DFT results

ordered MgS0.5Te0.5 (P1) / r2SCAN meta-GGA / energy relative to the I-42d order: 19.37 meV/atom